| Crystal | Symmetry | Case | Method | Lowest optical-branch frequency at the BZ center (negative for an imaginary mode) [1/cm] |
|---|---|---|---|---|
| rock-salt GaTe | - | +1.5% biaxial strain in the (001) plane | HSE | 35.40 |
| Mg4Ca3Sr | P4/mmm | - | r²SCAN | 50.31 |